Task: estimate the r2SCAN+U+rVV10 result for FeO3 (C2/m).
Answer: formation energy per atom -0.78 eV per atom